DFT results

According to r²SCAN+rVV10, Rb2Np2ZrS6 (C2/m) has a magnetization M of 0.7 μB per atom. At the HSE level, a native sulfur interstitial in monoclinic Ga$_{2}$S$_{3}$ (No. 9) (remark: further charges may be stable) shows a (+2/0) CTL above the VBM of 0.53 eV, a (+2/0) CTL below the CBM of 2.41 eV, a (0/-2) CTL above the VBM of 2.33 eV and a (0/-2) CTL below the CBM of 0.62 eV. At the r²SCAN level, Hf$_{4}$ZnC$_{2}$N (No. 166) shows a Hf 5d partial density of states at the Fermi level per eV per Hf atom of 0.36, a Zn 3d partial density of states at the Fermi level per eV per Zn atom of 0.013, a C 2p partial density of states at the Fermi level per eV per C atom of 0.057 and a N 2p partial density of states at the Fermi level per eV per N atom of 0.087. At the r²SCAN+U level, YFeF$_{6}$ (No. 225) shows a magnetization M of 0.0 μB per atom. According to r²SCAN + SOC, free carriers (electrons) in LiN$_{3}$·H$_{2}$O (No. 193) has a 300 K Seebeck coefficient when doped to 1e+18 carriers per cubic centimeter of -561 μV K⁻¹, a 300 K Seebeck coefficient when doped to 1e+19 carriers per cubic centimeter of -364 μV K⁻¹, a 300 K Seebeck coefficient when doped to 1e+20 carriers per cubic centimeter of -180 μV K⁻¹ and a 300 K Seebeck coefficient when doped to 1e+21 carriers per cubic centimeter of -53 μV K⁻¹. According to r²SCAN, Ti$_{6}$OS$_{2}$ (No. 12) has a mean ε2 over 800–2500 nm (interband only, no Drude term) of 50. According to r²SCAN, ScIrGa (No. 189) has a density of electronic states at ε$_{F}$ of 0.59 per eV per atom. At the r²SCAN+U level, KCrV$_{2}$O$_{7}$ (No. 13) shows a mean atomic volume of 12 Å³/atom.